At the r2SCAN level, the strontium zinc oxide SrZn₃O₄ in P2₁, monoclinic shows a unit-cell volume (Z = 4) of 432.3 Å³. At the r2SCAN level, intermetallic Y₃Zn₄Al₂ in C2/m, monoclinic shows a unit cell volume (18 atoms) of 367.3 Å³. According to PBE, the yttrium scandium indium nitride YSc₂In₃N₆ in C2/m, monoclinic has a unit cell volume of 311.5 Å³, a number of atoms in the cell of 24 and a volume per atom of 12.98 Å³. At the r2SCAN+rVV10 level, Nb2SeI6 in C2/c shows a cell volume (36 atoms) of 1312 Å³. According to r2SCAN+rVV10, the calcium arsenide CaAs in P6̄2m, hexagonal has a cell volume (Z = 6) of 312.5 Å³. At the AM05 level, intermetallic PdAgZn₂ in Fm3̄m, cubic shows a unit cell volume (16 atoms) of 228.2 Å³. According to r2SCAN, scandium(III) sulfate in R3̄c, rhombohedral has a unit cell volume (hexagonal axes, 102 atoms) of 1515 Å³. According to rev-vdW-DF2, cubic Laves phase HfZn₂ has a unit-cell volume of 381.6 Å³, a number of formula units Z of 8 and a volume per atom of 15.90 Å³. According to PET-MAD-S 1.6 (machine-learned potential), intermetallic SrAu₂Al₂ in P4/nmm, tetragonal has a volume of the conventional unit cell (10 atoms) of 212.1 Å³ and a volume per atom of 21.21 Å³. According to r2SCAN+rVV10, intermetallic AuSn₄ in P4/mcc, tetragonal has a unit cell volume (Z = 2) of 247.5 Å³ and a volume per atom of 24.75 Å³. According to r2SCAN+SOC, intermetallic LaCu₅ in F4̄3m, cubic has a volume of the unit cell of 364.2 Å³ and a number of formula units Z of 4. At the PBEsol level, lutetium tantalate in I4̄m2, tetragonal shows a unit-cell volume (Z = 2) of 167.6 Å³ and a volume per atom of 13.97 Å³.